DFT results

crystal	symmetry	functional	result
tetragonal BaC2	I4/mmm, tetragonal	r²SCAN	unit cell volume (6 atoms) 138.8 Å³
cubic perovskite NaTaO3	-	PBE	unit cell volume 63.06 Å³; number of formula units Z 1; volume per atom 12.61 Å³